r2SCAN meta-GGA gives Ag$_{2}$RhGa (P4/mmm) a colour CIELAB (L*) of 75, a colour CIELAB (a*) of 4, a colour CIELAB (b*) of 1 and a colour CIELAB (C*) of 5.